First-principles data

formula; space group; functional; result
AuGaSnSe4; I-4; MACE-MPA-0 (machine-learned potential); volume of the unit cell (14 atoms) 386.1 Å³
stannite-type Cu2FeSe4Sn; -; SevenNet-l3i5 (machine-learned potential); volume of the unit cell (Z = 2) 376.0 Å³
NpRb2ScSe4; P2/m; r2SCAN+rVV10; "volume of the unit cell (8 atoms) 236.8 Å³; volume per atom 29.60 Å³"
CdPb3SnTe5; R3m; PET-OMAD-S (machine-learned potential); volume of the unit cell (hexagonal axes, Z = 3) 946.6 Å³
SnC; P2/m; DFT-r2SCAN; "volume of the unit cell (4 atoms) 91.87 Å³; volume per atom 22.97 Å³"
FeRuSi2; Fm-3m; DFT-PBE; "volume of the unit cell (Z = 4) 187.5 Å³; volume per atom 11.72 Å³"
CuRb2Se4Ta; Fddd; DFT-r2SCAN; "volume of the unit cell 2019 Å³; number of atoms in the cell 64; volume per atom 31.54 Å³"
HfN6Zr5; C2/m; DFT-r2SCAN; "volume of the unit cell 287.5 Å³; number of atoms in the cell 24"
Heusler LiAg2Sn; Fm-3m; MACE-MPA-0 (machine-learned potential); "volume of the unit cell (16 atoms) 294.2 Å³; volume per atom 18.39 Å³"
Mg3S3Se2Zn2; Cm; r2SCAN+D4; "volume of the unit cell 449.1 Å³; number of atoms in the cell 20"
InGa2Sb3; C2221; MACE-MPA-0 (machine-learned potential); "volume of the unit cell (24 atoms) 609.9 Å³; volume per atom 25.41 Å³"
CoNb2Os3; R-3m; MACE-MPA-0 (machine-learned potential); volume of the unit cell (hexagonal axes, 18 atoms) 273.3 Å³